Simulation summary

r²SCAN run on troilite (FeS) (space group P-62c) (remark: the magnetic order is undecided) finished: net magnetization = 0.0 μB/atom
r²SCAN run on Ca2CuFeO3Se (space group P4/nmm) finished: net magnetization = 0.0 μB/atom
rev-vdW-DF2 run on KOsOCl4 (space group C2/m), +1.6% uniaxial strain along [010] finished: net magnetization = 0.1 μB/atom
r²SCAN run on Mg2NiGaO6 (space group R3), on the lattice of Mg2PtGaO6 finished: net magnetization = 0.1 μB/atom
r²SCAN run on Si3PON5 (space group P1) finished: net magnetization = 0.0 μB/atom
r²SCAN run on KEuP4O12 (space group P21/c) finished: net magnetization = 0.3 μB/atom
r²SCAN run on AmI2 (space group P21/c), (001) surface, 15.2 Å film finished: net magnetization = 2.3 μB/atom
r²SCAN+rVV10 run on InGeSe (space group R-3m) finished: net magnetization = 0.0 μB/atom
revTPSS run on Cu4CoIn3Te8 (space group P-4) (remark: the magnetic order is undecided) finished: net magnetization = 0.1 μB/atom
r²SCANh run on Ba8MgZn7As8F8 (space group I-4m2) finished: net magnetization = 0.0 μB/atom
r²SCAN run on Ru2Cu3 (space group I4/mmm) finished: net magnetization = 0.0 μB/atom
rVV10 run on VSnS4 (space group C2/m) finished: net magnetization = 0.1 μB/atom
r²SCAN run on TiPt3Zn2 (space group P4/mmm) finished: net magnetization = 0.0 μB/atom
r²SCAN run on V4InAlN2 (space group P-6m2) finished: net magnetization = 0.0 μB/atom
HSE run on Ni4Ag (space group R-3m) finished: net magnetization = 0.7 μB/atom
TPSS run on Pb2RuTaO6 (space group P4/mmm), at 15 GPa finished: net magnetization = 0.1 μB/atom